DFT results

r2SCAN+U+rVV10 gives RbMn2Cl5 in Cmcm an isochoric heat capacity C<sub>V</sub> at T = 50 K of 73.6 J/(mol K), an isochoric heat capacity C<sub>V</sub> at T = 100 K of 139.2 J/(mol K), an isochoric heat capacity C<sub>V</sub> at T = 200 K of 180.0 J/(mol K), an isochoric heat capacity C<sub>V</sub> at T = 298 K of 190.4 J/(mol K), an isochoric heat capacity C<sub>V</sub> at T = 600 K of 196.8 J/(mol K) and an isochoric heat capacity C<sub>V</sub> at T = 1000 K of 198.4 J/(mol K). r2SCAN meta-GGA predicts that the titanium gallium oxide Ti<sub>6</sub>Ga<sub>2</sub>O in Fm-3m has an isochoric heat capacity C<sub>V</sub> at T = 50 K of 30.6 J/(mol K), an isochoric heat capacity C<sub>V</sub> at T = 100 K of 103.5 J/(mol K), an isochoric heat capacity C<sub>V</sub> at T = 200 K of 174.6 J/(mol K), an isochoric heat capacity C<sub>V</sub> at T = 298 K of 198.0 J/(mol K), an isochoric heat capacity C<sub>V</sub> at T = 600 K of 216.9 J/(mol K) and an isochoric heat capacity C<sub>V</sub> at T = 1000 K of 221.4 J/(mol K). r2SCAN meta-GGA predicts that SmCo3Ga2 in P6/mmm has an isochoric heat capacity C<sub>V</sub> at T = 50 K of 42.6 J/(mol K), an isochoric heat capacity C<sub>V</sub> at T = 100 K of 97.8 J/(mol K), an isochoric heat capacity C<sub>V</sub> at T = 200 K of 132.6 J/(mol K), an isochoric heat capacity C<sub>V</sub> at T = 298 K of 141.6 J/(mol K), an isochoric heat capacity C<sub>V</sub> at T = 600 K of 147.6 J/(mol K) and an isochoric heat capacity C<sub>V</sub> at T = 1000 K of 148.8 J/(mol K). r2SCAN meta-GGA predicts that the yttrium aluminum titanium oxide YAlTiO<sub>5</sub> in Pbam has an isochoric heat capacity C<sub>V</sub> at T = 50 K of 11.2 J/(mol K), an isochoric heat capacity C<sub>V</sub> at T = 100 K of 44.0 J/(mol K), an isochoric heat capacity C<sub>V</sub> at T = 200 K of 106.4 J/(mol K), an isochoric heat capacity C<sub>V</sub> at T = 298 K of 142.4 J/(mol K), an isochoric heat capacity C<sub>V</sub> at T = 600 K of 181.6 J/(mol K) and an isochoric heat capacity C<sub>V</sub> at T = 1000 K of 192.8 J/(mol K). r2SCAN meta-GGA gives Cs<sub>2</sub>Ti(IO<sub>3</sub>)<sub>6</sub> in R-3 an isochoric heat capacity C<sub>V</sub> at T = 50 K of 159 J/(mol K), an isochoric heat capacity C<sub>V</sub> at T = 100 K of 297 J/(mol K), an isochoric heat capacity C<sub>V</sub> at T = 200 K of 448 J/(mol K), an isochoric heat capacity C<sub>V</sub> at T = 298 K of 529 J/(mol K), an isochoric heat capacity C<sub>V</sub> at T = 600 K of 624 J/(mol K) and an isochoric heat capacity C<sub>V</sub> at T = 1000 K of 653 J/(mol K). r2SCAN meta-GGA predicts that the bismuth titanium oxide Bi<sub>2</sub>TiO<sub>5</sub> in Cmc2<sub>1</sub> has an isochoric heat capacity C<sub>V</sub> at T = 50 K of 44.0 J/(mol K), an isochoric heat capacity C<sub>V</sub> at T = 100 K of 85.6 J/(mol K), an isochoric heat capacity C<sub>V</sub> at T = 200 K of 135.2 J/(mol K), an isochoric heat capacity C<sub>V</sub> at T = 298 K of 160.8 J/(mol K), an isochoric heat capacity C<sub>V</sub> at T = 600 K of 187.2 J/(mol K) and an isochoric heat capacity C<sub>V</sub> at T = 1000 K of 195.2 J/(mol K). r2SCAN meta-GGA gives the magnesium gallium rhodium oxide MgGaRhO<sub>4</sub> in P4<sub>1</sub>22 an isochoric heat capacity C<sub>V</sub> at T = 50 K of 9.8 J/(mol K), an isochoric heat capacity C<sub>V</sub> at T = 100 K of 37.8 J/(mol K), an isochoric heat capacity C<sub>V</sub> at T = 200 K of 94.5 J/(mol K), an isochoric heat capacity C<sub>V</sub> at T = 298 K of 127.4 J/(mol K), an isochoric heat capacity C<sub>V</sub> at T = 600 K of 160.3 J/(mol K) and an isochoric heat capacity C<sub>V</sub> at T = 1000 K of 169.4 J/(mol K). r2SCAN meta-GGA gives silver orthosilicate (Ag<sub>4</sub>SiO<sub>4</sub>) in P4<sub>2</sub>/n an isochoric heat capacity C<sub>V</sub> at T = 50 K of 71.1 J/(mol K), an isochoric heat capacity C<sub>V</sub> at T = 100 K of 107.1 J/(mol K), an isochoric heat capacity C<sub>V</sub> at T = 200 K of 152.1 J/(mol K), an isochoric heat capacity C<sub>V</sub> at T = 298 K of 177.3 J/(mol K), an isochoric heat capacity C<sub>V</sub> at T = 600 K of 207.9 J/(mol K) and an isochoric heat capacity C<sub>V</sub> at T = 1000 K of 217.8 J/(mol K). r2SCAN meta-GGA predicts that Ti8ON4 in P-4m2 has an isochoric heat capacity C<sub>V</sub> at T = 50 K of 23 J/(mol K), an isochoric heat capacity C<sub>V</sub> at T = 100 K of 91 J/(mol K), an isochoric heat capacity C<sub>V</sub> at T = 200 K of 196 J/(mol K), an isochoric heat capacity C<sub>V</sub> at T = 298 K of 250 J/(mol K), an isochoric heat capacity C<sub>V</sub> at T = 600 K of 302 J/(mol K) and an isochoric heat capacity C<sub>V</sub> at T = 1000 K of 316 J/(mol K). r2SCAN+rVV10 predicts that Cd<sub>2</sub>ZnTe<sub>2</sub>Se in Cmc2<sub>1</sub> has an isochoric heat capacity C<sub>V</sub> at T = 50 K of 70.2 J/(mol K), an isochoric heat capacity C<sub>V</sub> at T = 100 K of 115.2 J/(mol K), an isochoric heat capacity C<sub>V</sub> at T = 200 K of 139.2 J/(mol K), an isochoric heat capacity C<sub>V</sub> at T = 298 K of 144.6 J/(mol K), an isochoric heat capacity C<sub>V</sub> at T = 600 K of 148.2 J/(mol K) and an isochoric heat capacity C<sub>V</sub> at T = 1000 K of 149.4 J/(mol K). r2SCAN+rVV10 gives Rb<sub>2</sub>Ba<sub>3</sub>Cu<sub>2</sub>Sb<sub>2</sub>S<sub>10</sub> in C2/m an isochoric heat capacity C<sub>V</sub> at T = 50 K of 190 J/(mol K), an isochoric heat capacity C<sub>V</sub> at T = 100 K of 319 J/(mol K), an isochoric heat capacity C<sub>V</sub> at T = 200 K of 414 J/(mol K), an isochoric heat capacity C<sub>V</sub> at T = 298 K of 445 J/(mol K), an isochoric heat capacity C<sub>V</sub> at T = 600 K of 466 J/(mol K) and an isochoric heat capacity C<sub>V</sub> at T = 1000 K of 471 J/(mol K). r2SCAN meta-GGA gives the strontium magnesium germanide Sr<sub>3</sub>MgGe<sub>2</sub> in Ibam an isochoric heat capacity C<sub>V</sub> at T = 50 K of 65.4 J/(mol K), an isochoric heat capacity C<sub>V</sub> at T = 100 K of 114.0 J/(mol K), an isochoric heat capacity C<sub>V</sub> at T = 200 K of 138.6 J/(mol K), an isochoric heat capacity C<sub>V</sub> at T = 298 K of 144.6 J/(mol K), an isochoric heat capacity C<sub>V</sub> at T = 600 K of 148.2 J/(mol K) and an isochoric heat capacity C<sub>V</sub> at T = 1000 K of 149.4 J/(mol K). r2SCAN meta-GGA predicts that the rubidium mercury fluoride RbHgF<sub>5</sub> in C2/m has an isochoric heat capacity C<sub>V</sub> at T = 50 K of 60.9 J/(mol K), an isochoric heat capacity C<sub>V</sub> at T = 100 K of 102.2 J/(mol K), an isochoric heat capacity C<sub>V</sub> at T = 200 K of 140.0 J/(mol K), an isochoric heat capacity C<sub>V</sub> at T = 298 K of 155.4 J/(mol K), an isochoric heat capacity C<sub>V</sub> at T = 600 K of 168.7 J/(mol K) and an isochoric heat capacity C<sub>V</sub> at T = 1000 K of 172.2 J/(mol K). r2SCAN meta-GGA gives the yttrium silver tungsten oxide YAgW<sub>2</sub>O<sub>8</sub> in P2/c an isochoric heat capacity C<sub>V</sub> at T = 50 K of 53 J/(mol K), an isochoric heat capacity C<sub>V</sub> at T = 100 K of 110 J/(mol K), an isochoric heat capacity C<sub>V</sub> at T = 200 K of 186 J/(mol K), an isochoric heat capacity C<sub>V</sub> at T = 298 K of 227 J/(mol K), an isochoric heat capacity C<sub>V</sub> at T = 600 K of 275 J/(mol K) and an isochoric heat capacity C<sub>V</sub> at T = 1000 K of 290 J/(mol K). r2SCAN meta-GGA gives the tantalum nickel sulfide Ta<sub>2</sub>Ni<sub>3</sub>S<sub>8</sub> in Pbam an isochoric heat capacity C<sub>V</sub> at T = 50 K of 48 J/(mol K), an isochoric heat capacity C<sub>V</sub> at T = 100 K of 133 J/(mol K), an isochoric heat capacity C<sub>V</sub> at T = 200 K of 242 J/(mol K), an isochoric heat capacity C<sub>V</sub> at T = 298 K of 282 J/(mol K), an isochoric heat capacity C<sub>V</sub> at T = 600 K of 313 J/(mol K) and an isochoric heat capacity C<sub>V</sub> at T = 1000 K of 320 J/(mol K). r2SCAN meta-GGA predicts that the gallium silicide GaSi<sub>23</sub> in Pm-3n has an isochoric heat capacity C<sub>V</sub> at T = 50 K of 77 J/(mol K), an isochoric heat capacity C<sub>V</sub> at T = 100 K of 202 J/(mol K), an isochoric heat capacity C<sub>V</sub> at T = 200 K of 396 J/(mol K), an isochoric heat capacity C<sub>V</sub> at T = 298 K of 487 J/(mol K), an isochoric heat capacity C<sub>V</sub> at T = 600 K of 566 J/(mol K) and an isochoric heat capacity C<sub>V</sub> at T = 1000 K of 588 J/(mol K). r2SCAN meta-GGA predicts that KMg(NH)(NH<sub>2</sub>) in Pnma has an isochoric heat capacity C<sub>V</sub> at T = 50 K of 21.7 J/(mol K), an isochoric heat capacity C<sub>V</sub> at T = 100 K of 49.0 J/(mol K), an isochoric heat capacity C<sub>V</sub> at T = 200 K of 88.9 J/(mol K), an isochoric heat capacity C<sub>V</sub> at T = 298 K of 110.6 J/(mol K), an isochoric heat capacity C<sub>V</sub> at T = 600 K of 135.1 J/(mol K) and an isochoric heat capacity C<sub>V</sub> at T = 1000 K of 147.7 J/(mol K). r2SCAN+rVV10 gives Mg<sub>4</sub>Te<sub>3</sub>Se in P-4m2 an isochoric heat capacity C<sub>V</sub> at T = 50 K of 70.4 J/(mol K), an isochoric heat capacity C<sub>V</sub> at T = 100 K of 124.8 J/(mol K), an isochoric heat capacity C<sub>V</sub> at T = 200 K of 172.0 J/(mol K), an isochoric heat capacity C<sub>V</sub> at T = 298 K of 186.4 J/(mol K), an isochoric heat capacity C<sub>V</sub> at T = 600 K of 196.0 J/(mol K) and an isochoric heat capacity C<sub>V</sub> at T = 1000 K of 198.4 J/(mol K). r2SCAN meta-GGA gives the strontium ruthenium oxide Sr<sub>7</sub>Ru<sub>4</sub>O<sub>19</sub> in C2/m an isochoric heat capacity C<sub>V</sub> at T = 50 K of 132 J/(mol K), an isochoric heat capacity C<sub>V</sub> at T = 100 K of 300 J/(mol K), an isochoric heat capacity C<sub>V</sub> at T = 200 K of 504 J/(mol K), an isochoric heat capacity C<sub>V</sub> at T = 298 K of 606 J/(mol K), an isochoric heat capacity C<sub>V</sub> at T = 600 K of 705 J/(mol K) and an isochoric heat capacity C<sub>V</sub> at T = 1000 K of 732 J/(mol K). r2SCAN meta-GGA gives potassium tetratitanate (K<sub>2</sub>Ti<sub>4</sub>O<sub>9</sub>) in C2/m an isochoric heat capacity C<sub>V</sub> at T = 50 K of 42 J/(mol K), an isochoric heat capacity C<sub>V</sub> at T = 100 K of 118 J/(mol K), an isochoric heat capacity C<sub>V</sub> at T = 200 K of 228 J/(mol K), an isochoric heat capacity C<sub>V</sub> at T = 298 K of 285 J/(mol K), an isochoric heat capacity C<sub>V</sub> at T = 600 K of 345 J/(mol K) and an isochoric heat capacity C<sub>V</sub> at T = 1000 K of 363 J/(mol K). r2SCAN+U gives the strontium iron platinum oxide Sr<sub>2</sub>FePtO<sub>6</sub> in P2<sub>1</sub>/c an isochoric heat capacity C<sub>V</sub> at T = 50 K of 38 J/(mol K), an isochoric heat capacity C<sub>V</sub> at T = 100 K of 100 J/(mol K), an isochoric heat capacity C<sub>V</sub> at T = 200 K of 172 J/(mol K), an isochoric heat capacity C<sub>V</sub> at T = 298 K of 205 J/(mol K), an isochoric heat capacity C<sub>V</sub> at T = 600 K of 236 J/(mol K) and an isochoric heat capacity C<sub>V</sub> at T = 1000 K of 244 J/(mol K). r2SCAN meta-GGA gives GaAlP2 in R3m an isochoric heat capacity C<sub>V</sub> at T = 50 K of 14.4 J/(mol K), an isochoric heat capacity C<sub>V</sub> at T = 100 K of 38.0 J/(mol K), an isochoric heat capacity C<sub>V</sub> at T = 200 K of 70.4 J/(mol K), an isochoric heat capacity C<sub>V</sub> at T = 298 K of 84.0 J/(mol K), an isochoric heat capacity C<sub>V</sub> at T = 600 K of 95.6 J/(mol K) and an isochoric heat capacity C<sub>V</sub> at T = 1000 K of 98.0 J/(mol K). r2SCAN meta-GGA predicts that barium cuprate (BaCuO<sub>2</sub>) in Cmcm has an isochoric heat capacity C<sub>V</sub> at T = 50 K of 20.8 J/(mol K), an isochoric heat capacity C<sub>V</sub> at T = 100 K of 46.8 J/(mol K), an isochoric heat capacity C<sub>V</sub> at T = 200 K of 74.4 J/(mol K), an isochoric heat capacity C<sub>V</sub> at T = 298 K of 85.6 J/(mol K), an isochoric heat capacity C<sub>V</sub> at T = 600 K of 95.6 J/(mol K) and an isochoric heat capacity C<sub>V</sub> at T = 1000 K of 98.4 J/(mol K). r2SCAN meta-GGA predicts that Hf3O3N2 in Cm has an isochoric heat capacity C<sub>V</sub> at T = 50 K of 25.6 J/(mol K), an isochoric heat capacity C<sub>V</sub> at T = 100 K of 65.6 J/(mol K), an isochoric heat capacity C<sub>V</sub> at T = 200 K of 119.2 J/(mol K), an isochoric heat capacity C<sub>V</sub> at T = 298 K of 150.4 J/(mol K), an isochoric heat capacity C<sub>V</sub> at T = 600 K of 184.0 J/(mol K) and an isochoric heat capacity C<sub>V</sub> at T = 1000 K of 193.6 J/(mol K).